Simulation summary

crystal  symmetry  case  theory  adsorption energy of H by r2SCAN [eV]  adsorption energy of N by r2SCAN [eV]  adsorption energy of H less that of N by r2SCAN [eV]
GaCoU  P-62m  (11-21) facet  r²SCAN  -0.69  -1.81  1.12